DFT results

With BLYP, we obtain for tetragonal Pd₂CuIn (P4/mmm) a cell volume (4 atoms) of 67.69 Å³.